Crystal	Space group	Method	Unit cell volume [Å³]	Number of formula units Z
trigonal Li2AgHF2	P-3m1	WC	61.00	1
hexagonal tantalum molybdenum nitride (Ta5MoN6)	P-6m2	r2SCAN	128.6	1